Calculated properties

Holes in Ag6GeO4(SO4) [I41/amd] was studied in r2SCAN + SOC (remark: The undoped crystal's own electrons and holes change the coefficient by 10 μV/K or more up to 10²⁰ per cm³ at 300 K, up to 10²⁰ at 600 K and up to 10²¹ at 900 K, and the second set's often at heavier doping and lower temperature too. Those values, of which some even have their sign reversed, hang on the gap, and on giving electrons and holes the same relaxation time. r2SCAN can close a real gap. HSE06 gives these bands a gap of 0.78 eV), where its Seebeck coefficient at 300 K (doping 1e+18 per cm³) equals -42 μV/K, its Seebeck coefficient at 300 K (doping 1e+20 per cm³) equals 125 μV/K and its Seebeck coefficient at 300 K (doping 1e+21 per cm³) equals 34 μV/K. Within r2SCAN + SOC, p-type conduction in CsGaS₂-mC16 is found to have a Seebeck coefficient at 300 K (doping 1e+18 per cm³) of 670 μV/K, a Seebeck coefficient at 300 K (doping 1e+19 per cm³) of 471 μV/K, a Seebeck coefficient at 300 K (doping 1e+20 per cm³) of 274 μV/K and a Seebeck coefficient at 300 K (doping 1e+21 per cm³) of 96 μV/K. Electrons in Pt2Si [P-62m] was studied in r2SCAN + SOC (remark: The undoped crystal's own electrons and holes change the coefficient by 10 μV/K or more up to 10²¹ per cm³ at 300 K, up to 10²¹ at 600 K and up to 10²¹ at 900 K, and the second set's often at heavier doping and lower temperature too. Those values, of which some even have their sign reversed, hang on the overlap, and on giving electrons and holes the same relaxation time. HSE06 gives these bands no gap), where its Seebeck coefficient at 300 K (doping 1e+18 per cm³) equals 7 μV/K, its Seebeck coefficient at 300 K (doping 1e+19 per cm³) equals 7 μV/K, its Seebeck coefficient at 300 K (doping 1e+20 per cm³) equals 7 μV/K and its Seebeck coefficient at 300 K (doping 1e+21 per cm³) equals 8 μV/K. N-type conduction in HP-Bi₂O₃ was studied in r2SCAN + SOC, where its Seebeck coefficient at 300 K (doping 1e+18 per cm³) equals -367 μV/K, its Seebeck coefficient at 300 K (doping 1e+19 per cm³) equals -179 μV/K, its Seebeck coefficient at 300 K (doping 1e+20 per cm³) equals -52 μV/K and its Seebeck coefficient at 300 K (doping 1e+21 per cm³) equals -38 μV/K.